Computed values

- URuB4 [Cmmm]: PBEsol formation energy -0.55 eV per atom
- AgAsSe [P21/m]: HSE06 (remark: doubtful: it includes the strain energy of another functional's geometry) formation energy -0.09 eV per atom